DFT-r2SCAN predicts that AuCuF5 (space group P-1, triclinic) has a highest phonon frequency of 650 cm-1 and a highest longitudinal phonon frequency at gamma of 650 cm-1.
DFT-r2SCAN gives SrGeO3 (space group Pm-3m) a highest phonon frequency of 814 cm-1, a highest longitudinal phonon frequency at gamma of 746 cm-1, a mean phonon frequency of 332 cm-1, a Debye temperature of the mean phonon frequency of 637 K, a widest phonon gap of 98 cm-1 and a zero point energy of 61.7 meV/atom.
DFT-r2SCAN predicts that NbO-type WN has a highest phonon frequency of 819 cm-1, a mean phonon frequency of 364 cm-1, a Debye temperature of the mean phonon frequency of 699 K, a widest phonon gap of 141 cm-1, a zero point energy of 67.8 meV/atom and an isochoric specific heat at 298 K of 0.189 J/(g K).
r2SCAN+U predicts that NiMnO3H (space group Cmc21, orthorhombic) has a highest phonon frequency of 3039 cm-1, a highest longitudinal phonon frequency at gamma of 3039 cm-1, a mean phonon frequency of 590 cm-1, a Debye temperature of the mean phonon frequency of 1132 K, a widest phonon gap of 1715 cm-1 and a zero point energy of 109.7 meV/atom.
r2SCAN+U predicts that K2NiF4-type FeK2F4 has a highest phonon frequency of 501 cm-1, a highest longitudinal phonon frequency at gamma of 482 cm-1, a mean phonon frequency of 197 cm-1, a Debye temperature of the mean phonon frequency of 379 K, a widest phonon gap of 15 cm-1 and a zero point energy of 36.7 meV/atom.
r2SCAN+U gives V3Zn2O8 (space group P1, triclinic) a highest phonon frequency of 805 cm-1, a highest longitudinal phonon frequency at gamma of 805 cm-1, a mean phonon frequency of 381 cm-1, a Debye temperature of the mean phonon frequency of 732 K, a widest phonon gap of 8 cm-1 and a zero point energy of 70.9 meV/atom.
DFT-r2SCAN predicts that tetragonal Na3PS4 has a highest phonon frequency of 562 cm-1, a highest longitudinal phonon frequency at gamma of 562 cm-1, a mean phonon frequency of 217 cm-1, a Debye temperature of the mean phonon frequency of 416 K, a widest phonon gap of 115 cm-1 and a zero point energy of 40.4 meV/atom.
DFT-r2SCAN gives CuEuO2 (space group R-3m, rhombohedral) (remark: may be too low, without LO-TO splitting) a highest phonon frequency of 693 cm-1.
Measurements on MgFeSiO4 (Pnma) find a Debye temperature of 800 K (olivine (α), 350 to 700 K, calorimetric, mean over 350-700 K, from heat capacity). r2SCAN+U gives MgFeSiO4 (space group Pnma) a highest phonon frequency of 1030 cm-1, a highest longitudinal phonon frequency at gamma of 1030 cm-1, a mean phonon frequency of 436 cm-1, a Debye temperature of the mean phonon frequency of 837 K, a widest phonon gap of 215 cm-1 and a zero point energy of 81.1 meV/atom.
DFT-r2SCAN gives CaAl12O19 (space group P63mc) a highest phonon frequency of 923 cm-1, a highest longitudinal phonon frequency at gamma of 923 cm-1, a mean phonon frequency of 484 cm-1, a Debye temperature of the mean phonon frequency of 928 K, a widest phonon gap of 17 cm-1 and a zero point energy of 90.0 meV/atom.
DFT-r2SCAN predicts that CaAl2S4 (space group Cccm) has a highest phonon frequency of 532 cm-1, a mean phonon frequency of 257 cm-1, a Debye temperature of the mean phonon frequency of 494 K, a widest phonon gap of 17 cm-1, a zero point energy of 47.9 meV/atom and an isochoric specific heat at 298 K of 0.676 J/(g K).
DFT-r2SCAN predicts that antiperovskite Mn3SnN (space group Pm-3m) has a highest phonon frequency of 508 cm-1, a mean phonon frequency of 223 cm-1, a Debye temperature of the mean phonon frequency of 428 K, a widest phonon gap of 86 cm-1, a zero point energy of 41.5 meV/atom and an isochoric specific heat at 298 K of 0.373 J/(g K).
r2SCAN+U gives V5CoO12 (space group P1, triclinic) a highest phonon frequency of 971 cm-1, a highest longitudinal phonon frequency at gamma of 953 cm-1, a mean phonon frequency of 387 cm-1, a Debye temperature of the mean phonon frequency of 743 K, a widest phonon gap of 69 cm-1 and a zero point energy of 72.0 meV/atom.
DFT-r2SCAN gives stillwellite-type PrGeBO5 (space group P31) a highest phonon frequency of 1118 cm-1, a highest longitudinal phonon frequency at gamma of 1110 cm-1, a mean phonon frequency of 471 cm-1, a Debye temperature of the mean phonon frequency of 903 K, a widest phonon gap of 15 cm-1 and a zero point energy of 87.5 meV/atom.
DFT-r2SCAN gives WGdO4Br (space group P-1, triclinic) a highest phonon frequency of 996 cm-1, a highest longitudinal phonon frequency at gamma of 991 cm-1, a mean phonon frequency of 316 cm-1, a Debye temperature of the mean phonon frequency of 606 K, a widest phonon gap of 334 cm-1 and a zero point energy of 58.8 meV/atom.
DFT-r2SCAN gives Zr6NiCl15 (space group Im-3m, cubic) (remark: may be too low, without LO-TO splitting) a highest phonon frequency of 323 cm-1.